{"compound": "cubic NiAcO3", "space_group": "Pm-3m, no. 221", "method": "PBEsol+DMFT at 600 K", "percentage of magnetic-ion-derived states at the poorer edge of the DMFT gap Eg, reported as 0 if Eg is zero or set by a wide band [%]": 0.0, "electronic heat capacity coefficient by DMFT [mJ/(mol K²)]": 8.0}
{"compound": "ZnCdC2O6", "space_group": "R-3", "method": "GGA-PBEsol", "mean electronic dielectric constant ε∞": 3.448, "mean linear expansion coefficient α at room temperature [10⁻⁶/K]": 9.661, "Gruneisen gamma at room temperature": 1.247, "CP(T = 300 K) [J/(mol K)]": 162.0, "S(298.15 K) [J/(mol K)]": 178.4, "zero-frequency electronic refractive index (directional average)": 1.857}
{"compound": "NaMnFeAs2", "space_group": "P42/mmc", "system": "element: Na", "method": "a learned potential, harmonic, on a structure that the potential relaxed and DFT didn't", "ω_upper/ω_lower of the lowest phonon gap (MLIP, 1 if none)": 1.05, "zero-point vibrational energy (ZPVE) from a machine-learning interatomic potential [meV atom⁻¹]": 30.0, "vibrational contribution to the entropy at T = 298 K (ML potential) [J/(mol K)]": 175.5, "MLIP-predicted mean sodium phonon frequency [cm^-1]": 122, "one-dimensional root-mean-square displacement of sodium at 298 K (MLIP) [Å]": 0.162}
{"compound": "hexagonal Hg3La", "space_group": "P6_3/mmc, no. 194", "method": "PET-OMat, harmonic, at constant volume, on a structure that the potential relaxed and DFT didn't", "MLIP harmonic CV(298 K) [J/(mol K)]": 98.8}